With r2SCAN, we obtain for rhombohedral Cs2HfTe3O12 [No. 166] an E_form of -1.80 eV/atom.

With HISS, we obtain for B20 PtAl a lowest zone-center optical phonon frequency (negative if imaginary) of 99.22 cm^-1.

Calculations on orthorhombic BaAgSn2S4 [No. 63] with r²SCAN+rVV10 yield an intraband plasma frequency of 2.15 eV, an rms electron group velocity at EF of 3.42 ×10⁵ m/s, a ρ0λ product of 38.5 ×10⁻¹⁶ Ω m², a minimum unscreened plasma frequency of 1.64 eV, a ħω_p (max) of 2.41 eV and a product of bulk resistivity and mean free path (ρ0λ) along the optimal axis of 31.9 ×10⁻¹⁶ Ω m².

With HSE06 + SOC, we obtain for free holes in orthorhombic AgC6F5 [No. 63] a maximum S²σ/τ at 300 K of 7.3 ×10¹⁰ W/(m K² s), a maximum S²σ/τ at 600 K of 16 ×10¹⁰ W/(m K² s) and a maximum S²σ/τ at 900 K of 21 ×10¹⁰ W/(m K² s).